DFT results

Within r²SCAN, a substitutional F impurity at the O site adjacent to a substitutional La impurity at the Hf site (FO–LaHf) in monoclinic hafnium dioxide (P2_1/c) is found to have a metastable (−1/0) thermodynamic transition level above the valence band edge of 4.76 eV and a metastable (−2/−1) thermodynamic transition level above the valence band edge of 4.70 eV.